| Compound | Space group | Functional | Remark | ΔE$_{f}$ [eV per atom] |
|---|---|---|---|---|
| Cs3Ag2CuF9 | C2/m | r²SCAN+U | - | -2.17 |
| C$_{13}$H$_{14}$N$_{4}$S | Pc | r²SCAN+rVV10 | - | -0.03 |
| peretaite (CaSb$_{4}$O$_{4}$(SO$_{4}$)$_{2}$(OH)$_{2}$·2H$_{2}$O) | - | r²SCAN+rVV10 | - | -1.56 |
| ordered Cs$_{0.5}$K$_{0.5}$GaS$_{2}$ | I422 | DFT (r2SCAN) | - | -1.18 |
| F$_{3}$NZn$_{3}$ | Pm$\bar{3}$m | DFT (r2SCAN) | - | -1.66 |
| CdLaAu2Zn2 | P-3m1 | SevenNet-l3i5 (machine-learned potential) | - | -0.50 |
| ZrGeAs | Pnma | DFT (r2SCAN) | - | -0.77 |
| Co$_{3}$Ni$_{2}$Rh | Amm2 | DFT-LDA | doubtful: it includes the strain energy of another functional's geometry | 0.07 |
| Ba$_{4}$Bi$_{2}$O$_{12}$ScTa | P2/m | DFT (r2SCAN) | - | -2.71 |
| MgGeF$_{6}$·6H$_{2}$O | P2$_{1}$/c | r²SCAN+rVV10 | - | -1.73 |
| FeTaO$_{4}$ (iron(III) tantalate) | F222 | N12 | - | -2.06 |
| Mg$_{2}$Pt$_{3}$Zr | P4/mmm | DFT (r2SCAN) | - | -0.95 |
| Hf9InAl2 | P4/mmm | DFT (r2SCAN) | - | -0.22 |
| C$_{21}$H$_{15}$NS$_{2}$ | P$\bar{1}$ | r²SCAN+rVV10 | - | 0.04 |
| GaZn$_{7}$ | I4/mmm | DFT (r2SCAN) | - | 0.05 |
| Ba$_{4}$ClPSe$_{2}$ | P2/m | r²SCAN+rVV10 | - | -2.17 |